First-principles data

| crystal | space group | method | energy of the next band above the CBM at the same k-point, relative to the CBM [eV] | minimum splitting between the top two valence bands near the VBM [eV] | smallest principal effective mass of holes [m₀] | largest principal effective mass of holes [m₀] | absolute VBM offset between spin channels [eV] | splitting between the top two valence bands at the VBM [eV] |
|---|---|---|---|---|---|---|---|---|
| Ca₂SiS₄ | Pnma, no. 62 | r2SCAN | 0.04 | 0.00 | 1.02 | 23.9 | 0.00 | 0.03 |